CoZnSn2O6 [R3] was studied in DFT-LDA, where its net magnetic moment μ equals 0.30 μB per atom.

Within r²SCAN, ZnCuK2F6 [P4/mmm] is found to have a net magnetic moment μ of 0.00 μB per atom.

Within r²SCAN, Zn2CuP2O8 [P-1] is found to have a net magnetic moment μ of 0.08 μB per atom.

Within r²SCAN, MgCuO2 [Cmme] is found to have a net magnetic moment μ of 0.00 μB per atom.